Calculated properties

Zr4N5 (C2/m) by r²SCAN → temperature coefficient of resistivity at room temperature 0.46 % per K, resistivity ρ at T = 77 K 6.9 μΩ cm, resistivity of a 8 nm nanowire along the most favorable of the three axes at room temperature 69 μΩ cm, current-weighted electron mean free path at room temperature 3.9 nm, Drude relaxation time at room temperature 7.3 fs, κ_e (Wiedemann–Franz, 300 K) 8.3 W/m·K
CdCl2-type nickel(II) chloride, 600 K by r2SCAN+U+rVV10 → frequency ω at which the normalized cumulative κ_L of 100 nm grains reaches 50% 99 cm⁻¹, frequency ω at which the normalized cumulative κ_L of 100 nm grains reaches 90% 170 cm⁻¹
Lu2Ru1.25Sn0.75O7 (Fd-3m), random mixed crystal by r²SCAN → average ruthenium–oxygen nearest-neighbour (NN) separation 1.99 Å, average tin–oxygen nearest-neighbour (NN) separation 2.04 Å
trigonal Al3N2P (P31m) by PET-OMat-S (machine-learned potential) → isotropic shear modulus μ (Hill approximation) 78.75 GPa, Hill-averaged Young's modulus 197.7 GPa, stiffness matrix element C11 243.6 GPa, stiffness matrix element C12 83.99 GPa, stiffness matrix element C13 73.28 GPa, stiffness matrix element C33 264.5 GPa
ZnPtF5 (C2/c) by r2SCAN shifted to the HSE06 gap → calculated absorption onset energy minus bandgap 0.00 eV, direct-transition absorption onset at α = 10 × 10⁴ cm⁻¹ 2.90 eV, absorption coefficient at 589 nm from direct transitions 0.00 per μm, photovoltaic efficiency limit of a 0.5 μm film from direct optical transitions 5.8 %
monoclinic Ni7Sn8 (P2/m) by r²SCAN → near-Fermi-level density of states (DOS, window half-width ≈ 0.4 eV) 0.390 states/eV per atom
monoclinic Zn2Sb (C2/m) by r²SCAN → DOS at the Fermi level (SOC included) 0.32 per eV per atom
TiNbGe (Ima2) by GGA-PBEsol (remark: without LO-TO splitting) → highest phonon wavenumber at q = 0 (without LO–TO splitting) 330 cm⁻¹
Sr2PO3N (Pnma) by r2SCAN+rVV10 → net magnetization 0.00 μ_B/atom
rhombohedral MnTi3(PO4)6 (R3) by r2SCAN+U → number of electrons in occupied 2p states per O atom 4.9, occupied O 2p band center relative to the Fermi level -2.92 eV
orthorhombic CaPdAl (Pbcm) by r²SCAN → energy below which phonons contribute half of the electrical resistivity at 77 K 13 meV
rhombohedral Pb5SSe2Te2 (R-3m) by GGA-PBEsol → isotropic shear modulus μ (Hill approximation) 29.10 GPa, Hill-averaged Young's modulus 73.33 GPa, stiffness matrix element C11 88.24 GPa, stiffness matrix element C12 25.74 GPa, stiffness matrix element C13 39.71 GPa
orthorhombic Ba2TiS4 (Pnma), substitutional P on the S site, multiplicity 4, Wyckoff letter c, fractional position 0.19, 0.25, 0.4 by r2SCAN+rVV10 with HSE06 band edges → zero-phonon line (ZPL) for electron capture at q = 0 1.80 eV, Franck–Condon shift for electron capture at charge 0 0.53 eV, ⟨ħω⟩ (e⁻ capture, initial q = 0) 27 meV, lower limit on the Huang–Rhys factor for electron capture by a center of charge 0 19.4, classical energy barrier to non-radiative electron capture by the defect in charge state 0 0.76 eV, vertical emission energy for radiative electron capture by the 0 state 1.27 eV
rhombohedral Y2CoZn16 (R3m) by r²SCAN → nearest-neighbour Zn–Zn distance 2.52 Å, distance between the nearest cobalt and zinc atoms 2.53 Å, distance between the nearest yttrium and cobalt atoms 3.04 Å, distance between the nearest yttrium and zinc atoms 3.07 Å
NaCdAs (Pnma), Na on Cd's site by HSE → transition level ε(0/-) measured from the VBM 0.02 eV, transition level ε(0/-) measured down from the CBM 0.22 eV
MnCmGe2O7 (Cmme) by r2SCAN+U shifted to the HSE06 gap → n_a(589 nm) 1.95, refractive index n along [010] at λ = 589 nm 2.06, n_c(589 nm) 2.04
hexagonal NiPdAs (P-62m) by r²SCAN → number of electrons in occupied 3d states per Ni atom 8.9, occupied Ni 3d band center relative to the Fermi level -2.23 eV, number of electrons in occupied 4d states per Pd atom 9.2, occupied Pd 4d band center relative to the Fermi level -3.49 eV, number of electrons in occupied 4s states per As atom 1.6, occupied As 4s band center relative to the Fermi level -12.53 eV
orthorhombic CrCoAlB2 (Amm2) by r²SCAN → resistivity × MFP, worst axis 123 ×10⁻¹⁶ Ω m²
Cs4TeSeS4 (Cm) by r²SCAN → lowest zone-center optical phonon frequency (negative if imaginary) 29.90 cm⁻¹
a-Zr0.9Er0.1O1.67N0.19/GaN insulator-semiconductor interface by r2SCAN with hybrid band edges (remark: a learned potential made the glass; this method failed a lab check: barrier for electrons; 4f levels left out) → electron injection barrier 0.881 eV
monoclinic Li3PbF7 (Cm) by r2SCAN shifted to the HSE06 gap → refractive index n at 8° from [100] (λ = 589 nm) 1.52, refractive index n along [010] at λ = 589 nm 1.54, index of refraction at 589 nm almost perpendicular to the ab-plane 1.56
monoclinic CsRb3Mg2Sn2 (Pm) by r²SCAN → m*_DOS (electrons) 0.29 m_e, effective DOS N_c (T = 300 K) 3.8e+18 per cm³, gap to the next-higher conduction band 0.13 eV, hole effective mass m_h* 1.8 m_e, effective hole mass for density of states calculations 2.8 m_e, 300 K effective density of valence-band states N_V 1.2e+20 per cm³
Ni0.75Cu0.25WO4 (P2/c), random mixed crystal by r2SCAN+U → ΔH_f -1.88 eV per atom
orthorhombic Li4CaB10O16(OH)4 (Pnc2) by HSE → calculated band-gap energy 6.85 eV
orthorhombic iron(III) tantalate (Pbcn), 600 K by r2SCAN+U → κ_L along a 3.1 W/m·K, phonon thermal conductivity along b 3.4 W/m·K, κ_lat (c axis) 3.7 W/m·K
orthorhombic Ni5ZnAl2 (Cmmm) by r2SCAN+rVV10 → near-Fermi-level density of states (DOS, window half-width ≈ 0.2 eV) 0.297 states/eV per atom
K2PdICl3 (Amm2) by r2SCAN+rVV10 → magnitude of the I quadrupole coupling constant 1103 MHz, highest NQR transition frequency for I 331 MHz
Ti8FeCo2 (C2/m) by r²SCAN → net magnetization 0.00 μ_B/atom
monoclinic AgZrO(AsO4) (C2/c) by r2SCAN shifted to the HSE06 gap → RI (589 nm, ⊥ bc plane) 1.87, refractive index n along [010] at λ = 589 nm 1.91, n_c(589 nm) 2.01
orthorhombic Zr3Pd4P4 (Immm) by r²SCAN → electronic DOS at the Fermi energy 0.28 per eV per atom
monoclinic C4H4BrN2O3Rb (P21/c) by r2SCAN+rVV10 shifted to the HSE06 gap → static refractive index n(0) 1.68, optical dielectric constant 2.83, index of refraction n for 589 nm light 1.71, Δn (long-wavelength limit) 0.215, Δn at 589 nm 0.230, Abbe number (ν_d) 35
trigonal Sr3Cu2RhO9 (P-3m1) by r²SCAN → CBM effective mass 0.43 m_e